With r2SCAN+rVV10, we obtain for O2STb2 (No. 164) a cell volume of 82.60 Å³, a number of formula units Z of 1 and a volume per atom of 16.52 Å³.

With DFT-PBE, we obtain for Ir4Os4Ru (No. 139) a unit cell volume of 257.9 Å³ and a number of atoms in the cell of 18.